formula & space group & theory & result \\
\hline
LiWN$_{2}$H$_{3}$ & P$\bar{6}$m2, hexagonal & vdW-DF3-opt2 & cell volume V 63.84 Å³; number of atoms in the cell 7 \\
δ-Ni$_{2}$Al$_{3}$ & - & r²SCAN & cell volume V (5 atoms) 67.60 Å³ \\
PtSeTe & P3m1 & GGA-PBEsol & cell volume V (Z = 1) 65.50 Å³; volume per atom 21.83 Å³ \\
B2 CsI & - & LDA & cell volume V (Z = 1) 85.23 Å³; volume per atom 42.61 Å³ \\
LiCu$_{3}$Si & Cmcm, orthorhombic & r²SCAN & cell volume V 230.6 Å³; number of formula units Z 4 \\
CaSn$_{2}$Te$_{3}$ & Immm, orthorhombic & r²SCAN & cell volume V (Z = 2) 392.4 Å³ \\
ThPO$_{3}$F$_{3}$ & Pc, monoclinic & r²SCAN & cell volume V 246.1 Å³; number of formula units Z 2 \\
MgZr$_{3}$N & Pm$\bar{3}$m, cubic & r²SCAN & cell volume V (Z = 1) 92.25 Å³; volume per atom 18.45 Å³ \\
PtAgCuAl$_{3}$ & Pmm2, orthorhombic & r2SCAN+SOC & cell volume V (6 atoms) 102.4 Å³; volume per atom 17.07 Å³ \\
Mg8Pd2Sn3 & Cmmm & r²SCAN & cell volume V 578.2 Å³; number of atoms in the cell 26 \\
GeBi$_{2}$Te$_{4}$ & R3m, rhombohedral & rev-vdW-DF2 & cell volume V (hexagonal axes, Z = 3) 684.1 Å³ \\
Pb$_{3}$Zr$_{2}$HfO$_{9}$ & P3m1, trigonal & HSE & cell volume V (Z = 1) 218.8 Å³ \\